trigonal NbWMo intermetallic (space group P3m1, no. 156)
functional: GGA-PBEsol
unit-cell volume (Z = 1): 48.24 Å³

hexagonal B4N5Ta5Ti2 (space group P-6m2, no. 187)
functional: r²SCAN
volume of the conventional unit cell (Z = 1): 157.0 Å³

tetragonal titanium gallium arsenide (TiGaAs) (space group P4/nmm, no. 129)
functional: LDA
conventional cell volume (Z = 2): 95.40 Å³

monoclinic Mo4Se7Te (space group Cm, no. 8)
functional: PET-OMat-S+D3(BJ) (machine-learned potential)
cell volume V: 489.2 Å³
number of formula units Z: 2

metacinnabar (mercury sulfide)
functional: r²SCAN
cell volume: 209.4 Å³
number of formula units Z: 4

trigonal AlAsInP (space group P3m1, no. 156)
functional: GGA-PBE
cell volume: 99.50 Å³
number of atoms in the cell: 4

wurtzite GeSi (space group P63mc, no. 186)
functional: AM05
unit cell volume: 85.92 Å³
number of formula units Z: 2

orthorhombic SrCuZn2Ga intermetallic (space group Imm2, no. 44)
functional: GGA-PBEsol
volume of the conventional unit cell: 189.3 Å³
number of formula units Z: 2

rhombohedral actinium beryllium hydride (AcBeH5) (space group R-3c, no. 167)
functional: r²SCAN
volume of the conventional unit cell (hexagonal axes, 42 atoms): 413.3 Å³

orthorhombic lithium manganese vanadium oxide (LiMnVO4) (space group Cmcm, no. 63)
functional: r2SCAN+U
cell volume V (Z = 4): 316.7 Å³
volume per atom: 11.31 Å³

BaSrMnTeO6 (space group F-43m)
functional: MACE-MPA-0 (machine-learned potential)
remark: not the ground state
unit cell volume (40 atoms): 565.7 Å³
volume per atom: 14.14 Å³

orthorhombic As7Lu2SbSc6 (space group Imm2, no. 44)
functional: r²SCAN
cell volume V: 697.8 Å³
number of formula units Z: 2

triclinic CoTa2F12·2H2O (space group P-1, no. 2)
functional: r2SCAN+U+rVV10
volume of the conventional unit cell (Z = 1): 257.2 Å³

tetragonal Hf2MnCu intermetallic (space group P4/mmm, no. 123)
functional: r²SCAN
volume of the unit cell (4 atoms): 69.20 Å³

orthorhombic Ta2Os5Ga2 intermetallic (space group Cmcm, no. 63)
functional: r²SCAN
conventional cell volume: 535.0 Å³
number of formula units Z: 4

rhombohedral Nb6Re7 intermetallic (space group R-3m, no. 166)
functional: GGA-PBEsol
unit-cell volume (hexagonal axes): 641.4 Å³
number of formula units Z: 3

C4H7N3Te2 (space group P21/c)
functional: HSE06+D3
remark: doubtful: the cells may differ in a second way, such as a distortion that only some of them made, so their differences needn't come from the stated change
unit cell volume: 865.6 Å³
number of formula units Z: 4

triclinic Cu4Ge2SSe5 (space group P1, no. 1)
functional: HSE06
volume of the conventional unit cell: 254.9 Å³
number of formula units Z: 1

orthorhombic FePtNi2 intermetallic (space group F222, no. 22)
functional: r2SCAN+rVV10
unit cell volume: 193.8 Å³
number of formula units Z: 4
volume per atom: 12.11 Å³

calcium oxide
functional: GGA-PBEsol
unit cell volume (8 atoms): 108.3 Å³
volume per atom: 13.54 Å³

NdV2Fe10 (space group Immm)
functional: GGA-PBE
unit cell volume: 341.9 Å³
number of atoms in the cell: 26
volume per atom: 13.15 Å³

trigonal Cd3HfRh8 intermetallic (space group P3m1, no. 156)
functional: r²SCAN
unit cell volume: 192.7 Å³
number of formula units Z: 1
volume per atom: 16.06 Å³

monoclinic AsBIn6P2Sb4 (space group Cm, no. 8)
functional: SOGGA
cell volume: 770.1 Å³
number of formula units Z: 2

tetragonal scandium tungsten silicide (ScW2Si2) (space group P4/mbm, no. 127)
functional: LDA
conventional cell volume (Z = 2): 148.8 Å³
volume per atom: 14.88 Å³